Formula, Symmetry, Theory, Remark, "Energy of mixing ΔE_mix (reference states: V4N3 and Ta4N3, both in space group I4/mmm) [meV atom⁻¹]"
Ta2V2N3 (tantalum vanadium nitride), Fmmm, BEEF-vdW, doubtful: it includes the strain energy of another functional's geometry, 17.92